DFT results

At the r²SCAN with HSE06 band edges level, a Si dopant on a Ga site in Ga<sub>2</sub>Al<sub>2</sub>As<sub>2</sub>O<sub>9</sub> [No. 55] (in the growth that favours it most) shows a formation energy at the VBM for charge state +1 of -1.89 eV, a formation energy at the VBM for charge state 0 of 1.44 eV and a formation energy at the VBM for charge state -1 of 5.79 eV.
At the r2SCAN meta-GGA level, Ba<sub>2</sub>Au<sub>3</sub>Zn<sub>4</sub>In [No. 115] shows a wavelength of the reflectance dip of 460 nm and a reflectance at the dip of 57 %.
According to r²SCAN+rVV10, the cubic CdSe (110)/trigonal SiO<sub>2</sub> (01-11) interface has a work of separation of 0.211 J/m2, a shortest nearest-neighbor distance across the interface of 2.14 angstrom and an interfacial dipole of 0.258 eV.
At the r²SCAN with HSE06 band edges level, the Se self-interstitial in ordered ZnSe<sub>0.5</sub>S<sub>0.5</sub> [No. 160] shows a (1+/0) defect level above the top of the valence band of 0.38 eV.
At the r²SCAN+U level, VMoF<sub>6</sub> [No. 148] shows an electron effective mass m* of 16.00 mₑ.
At the r²SCAN+rVV10 level, CrRuO₅ (chromium ruthenium oxide) [Imm2] shows a calculated bandgap of 0.00 eV.
According to r2SCAN meta-GGA, ZrPd6Si4 [P-6m2] has an electric field gradient (EFG) V<sub>zz</sub> at zirconium nuclei of -6.20 ×10²¹ V/m², an EFG asymmetry (Zr) of 0.00, a Zr quadrupolar coupling constant C<sub>Q</sub> (absolute value) of 26.4 MHz and a highest zero-field quadrupole resonance frequency of the Zr nuclei of 7.92 MHz.
At the r²SCAN+rVV10 shifted to the HSE06 gap level, TlPb<sub>2</sub>InBr<sub>6</sub> [No. 146] shows a photon energy at which the direct absorption coefficient reaches 1 μm⁻¹ of 3.49 eV, a calculated optical absorption onset relative to E<sub>g</sub> of 0.18 eV, a photon energy at which the direct absorption coefficient reaches 10 μm⁻¹ of 3.82 eV, a direct optical absorption coefficient α at λ = 589 nm of 0.00 per μm and an ideal solar conversion efficiency of a 0.5 micron thick PV cell without phonon-assisted absorption of 1.2 %.